DFT results

r²SCAN gives monoclinic Sc2V4Ga3C3 [C2/c] a V_zz(Sc) of 1.63 ×10²¹ V/m², an asymmetry parameter η of the Sc EFG tensor of 0.62, a magnitude of the Sc quadrupole coupling constant of 8.70 MHz and a maximum scandium nuclear quadrupole resonance (NQR) frequency of 1.79 MHz.
r²SCAN gives monoclinic Ca8IrPd2 [Cm] a V_zz(Pd) of -7.48 ×10²¹ V/m², an asymmetry parameter η of the Pd EFG tensor of 0.48, a magnitude of the Pd quadrupole coupling constant of 119 MHz and a maximum palladium nuclear quadrupole resonance (NQR) frequency of 34.4 MHz.
r²SCAN+rVV10 gives FrAlSe2 [C2/c] a V_zz(Fr) of 12.4 ×10²¹ V/m², an asymmetry parameter η of the Fr EFG tensor of 0.11, a V_zz(Al) of -0.42 ×10²¹ V/m², an asymmetry parameter η of the Al EFG tensor of 0.12, a magnitude of the Al quadrupole coupling constant of 1.50 MHz and a maximum aluminum nuclear quadrupole resonance (NQR) frequency of 0.449 MHz.
r²SCAN gives La2Pd9Ga [Cmmm] a V_zz(La) of 11.1 ×10²¹ V/m², an asymmetry parameter η of the La EFG tensor of 0.07, a magnitude of the La quadrupole coupling constant of 55.5 MHz, a maximum lanthanum nuclear quadrupole resonance (NQR) frequency of 11.9 MHz, a V_zz(Ga) of 8.97 ×10²¹ V/m² and an asymmetry parameter η of the Ga EFG tensor of 0.64.
r²SCAN predicts that La2Pd2Sb [P4/mbm] has a V_zz(La) of -4.77 ×10²¹ V/m², an asymmetry parameter η of the La EFG tensor of 0.32, a magnitude of the La quadrupole coupling constant of 23.8 MHz, a maximum lanthanum nuclear quadrupole resonance (NQR) frequency of 5.04 MHz, a V_zz(Pd) of 13.2 ×10²¹ V/m² and an asymmetry parameter η of the Pd EFG tensor of 0.22.
r²SCAN gives orthorhombic Ti2GeO6 [Ibam] a V_zz(Ti) of -1.36 ×10²¹ V/m², an asymmetry parameter η of the Ti EFG tensor of 0.88, a magnitude of the Ti quadrupole coupling constant of 8.15 MHz, a maximum titanium nuclear quadrupole resonance (NQR) frequency of 1.60 MHz, a V_zz(Ge) of 0.42 ×10²¹ V/m² and an asymmetry parameter η of the Ge EFG tensor of 0.62.
r²SCAN gives orthorhombic PbO2 [Pnma] a V_zz(Pb) of 4.52 ×10²¹ V/m² and an asymmetry parameter η of the Pb EFG tensor of 0.78.
r²SCAN gives Hg4CdF12 [I4/mmm] a V_zz(Cd) of -1.29 ×10²¹ V/m² and an asymmetry parameter η of the Cd EFG tensor of 0.00.